Calculated properties

[r2SCAN+rVV10] Li2ThTe3 (R-3): ΔEf = -1.3 eV/atom
[DFT-r2SCAN] Gd3Mg (I4/mmm): ΔEf = 0.0 eV/atom
[DFT-HSE06] F6KTa (R-3): ΔEf = -3.4 eV/atom
[DFT-r2SCAN] GePtTe (P2_13): ΔEf = -0.5 eV/atom
[r2SCAN+rVV10] CaF2H2K2 (I4/mmm): ΔEf = -2.0 eV/atom
[DFT-PBEsol] CN2Ti2V (I4mm): ΔEf = -1.4 eV/atom
[DFT-PBEsol] Mo2RuW (Fm-3m): ΔEf = 0.2 eV/atom
[DFT-r2SCAN] AgMo3 (P4/mmm): ΔEf = 0.5 eV/atom
[r2SCAN+U] CeF4LaTe (R3m): ΔEf = -3.9 eV/atom
[r2SCAN+D4] C2N2O5Ti2 (P-1): ΔEf = -1.3 eV/atom
[DFT-PBE] F6Li2Zr (P-31m): ΔEf = -3.4 eV/atom
[DFT-r2SCAN] In2Nb4O11 (R-3c): ΔEf = -2.5 eV/atom
[r2SCAN+U] Bi2CoFeO6 (Pmc2_1): ΔEf = -1.4 eV/atom
[PET-OMAD-S (machine-learned potential)] C4CsPd2Rb3 (Cm): ΔEf = 0.1 eV/atom
[DFT-r2SCAN] Au11Na3Pb3Pt (P3m1): ΔEf = -0.2 eV/atom
[DFT-r2SCAN] Li2NNi (P6/mmm), no spin: ΔEf = -0.4 eV/atom